When the Ba_Hf–Sc_Hf pair in monoclinic hafnia is calculated with HSE06, the binding energy (positive if they attract) (Ba_Hf(-2) + Sc_Hf(-1) → Ba_Hf–Sc_Hf(-3)) is -0.21 eV.